Calculated properties

anticotunnite dimagnesium silicide, (210) facet by r2SCAN → γ<sub>surf</sub> 0.77 J m-2
Sr<sub>2</sub>MgH<sub>6</sub> (space group P-3m1, No. 164), +2% uniaxial strain along [11-20], other dimensions held by DD-PBE0 → calculated band-gap energy 4.02 eV
Tl<sub>2</sub>Ga<sub>2</sub>SeTe<sub>3</sub> (space group Fmm2, No. 42) by LAK → calculated band-gap energy 0.84 eV
tetragonal MoO<sub>2</sub> (100) on a rhombohedral CuInO<sub>2</sub> (11-20) substrate by r2SCAN+rVV10 (remark: this method failed a lab check: work of separation) → work of separation per unit area 1.18 J m-2
FrPtAtO<sub>6</sub> (space group P312, No. 149) by r2SCAN → volume 19.3 Å³ per atom
YCuSnSe<sub>2</sub>S (space group Cmcm, No. 63) by r2SCAN + SOC → relaxation-time-normalized electrical conductivity of the undoped crystal at 900 K 0.0018 ×10¹⁸ per Ω m s
cubic ScPt<sub>3</sub> (100) on a tetragonal CaGeN<sub>2</sub> (001) substrate by r2SCAN+rVV10 (remark: this method failed a lab check: work of separation) → work of separation per unit area 3.11 J m-2
CaMgAg<sub>2</sub>Al<sub>2</sub> (space group P-3m1, No. 164) by SevenNet-0 (machine-learned potential) (remark: doubtful: it relaxed to a cell whose proportions differ from the given one's by over 8%) → frequency of the lowest Γ-point optical mode (negative values denote imaginary frequencies) 54.74 cm^-1
LiTa<sub>3</sub>O<sub>8</sub> (space group P2<sub>1</sub>/c, No. 14) by r2SCAN → DOS effective mass m<sub>d</sub>* of the conduction band 3.8 m_0, CB effective density of states at room temperature 1.8e+20 cm^-3, E<sub>CB2</sub> − E<sub>CB1</sub> 0.00 eV, hole mass 3.7 m_0, valence band DOS mass 5.4 m_0, effective valence band density of states (300 K) 3.1e+20 cm^-3
Bi<sub>2</sub>Se<sub>2</sub>Te (space group R3m, No. 160), freestanding sheet, 1 layer by PBEsol+D3(BJ) (remark: doubtful) → surface ionisation energy 5.44 eV
amorphous Ge37Te30S19Se14 by r2SCAN with HSE06's shift (remark: a learned potential made the glass; this method failed a lab check: Tauc gap, between like materials) → calculated optical band gap (Tauc) 0.920 eV
V<sub>2</sub>AtBr<sub>5</sub> (space group C2, No. 5) by r2SCAN+U+rVV10 → shortest V–Br distance 2.51 Å, shortest V–At distance 2.83 Å
KYV<sub>2</sub>O<sub>7</sub> (space group P4/mmm, No. 123) by r2SCAN → magnetic moment per atom 0.00 μB per atom
ullmannite-type BiIrTe, at 300 K by r2SCAN → 50% thermal conductivity accumulation frequency at 100 nm grain size 64 cm^-1, 90% thermal conductivity accumulation frequency at 100 nm grain size 121 cm^-1
KNaF<sub>2</sub> (space group R-3m, No. 166) by HSE06 → calculated band-gap energy 8.32 eV
gamma-copper monochloride, (100) facet, top layer half a plane of Cu, then Cl by r2SCAN → outward relaxation of surface Cu atoms relative to the slab center -1.40 Å